First-principles data

Ti2CuAl3 (P3m1), Pb on the Al site (site 2 of 3), 16.7% Pb | r2SCAN meta-GGA | mean dopant-site bond length (CN = 12) 3.172 Å | change in cell volume per atom 9.298 %